Computed values

compound	symmetry	theory	permittivity at 633 nm (ε1)	permittivity at 633 nm (ε2)
Hf2Ni2Al	#65	r²SCAN	-0.23	16
BaMg2IrGe	#123	r²SCAN	9.7	13
Pd4Pt3	C2/m	r²SCAN	-21	22
Sc2RhCuIn4	#38	r²SCAN	-0.99	16